Calculated properties

[r2SCAN] ScSi4B18C (C2/m, monoclinic): stiffness matrix element C46 = 8.1 GPa
[r2SCAN] PdPt7Si2 (I4/mmm, tetragonal): stiffness matrix element C11 = 309 GPa, stiffness matrix element C12 = 219 GPa, stiffness matrix element C13 = 180 GPa, stiffness matrix element C33 = 314 GPa, stiffness matrix element C44 = 66.1 GPa, stiffness matrix element C66 = 129 GPa
[r2SCAN] Y3NiPd2In3 (P-62m, hexagonal): stiffness matrix element C11 = 128 GPa, stiffness matrix element C12 = 74.3 GPa, stiffness matrix element C13 = 86.8 GPa, stiffness matrix element C33 = 101 GPa, stiffness matrix element C44 = 48.8 GPa
[r2SCAN] Pd8Cu2Sn (C2/m, monoclinic): stiffness matrix element C11 = 259 GPa, stiffness matrix element C12 = 151 GPa, stiffness matrix element C13 = 113 GPa, stiffness matrix element C22 = 215 GPa, stiffness matrix element C23 = 151 GPa, stiffness matrix element C33 = 263 GPa
[r2SCAN] RbPrHP3O10 (P-1): stiffness matrix element C45 = 5.2 GPa, stiffness matrix element C46 = 4.9 GPa, stiffness matrix element C56 = 5.8 GPa
[r2SCAN+rVV10] CuBe2GaTe4 (I-42m, tetragonal): stiffness matrix element C11 = 90.9 GPa, stiffness matrix element C12 = 43.5 GPa, stiffness matrix element C13 = 44.1 GPa, stiffness matrix element C33 = 91.5 GPa, stiffness matrix element C44 = 44.3 GPa, stiffness matrix element C66 = 43.7 GPa
[r2SCAN] ZrFeNiAl (F-43m, cubic): stiffness matrix element C11 = 235 GPa, stiffness matrix element C12 = 97.8 GPa, stiffness matrix element C44 = 79.4 GPa
[r2SCAN] Ga5Al2 (C2/c, monoclinic): stiffness matrix element C44 = 26.4 GPa, stiffness matrix element C55 = 11.6 GPa, stiffness matrix element C66 = 21.9 GPa, stiffness matrix element C15 = 11.3 GPa, stiffness matrix element C25 = -5.8 GPa, stiffness matrix element C35 = 4.8 GPa